DFT results

At the HSE06 level, ordered Sn0.25Ge0.75 (space group Imm2, #44) shows a formation energy from the elements of 0.08 eV/atom.

According to r²SCAN, Sc2O2Se (space group P-3m1) has a formation energy from the elements of -3.23 eV/atom.

At the HSE06 level, CuIr2Ru (space group P4/mmm, #123) shows a formation energy from the elements of 0.08 eV/atom.

At the r²SCAN level, Au3PdSr2 (space group Pmm2, #25) shows a formation energy from the elements of -0.73 eV/atom.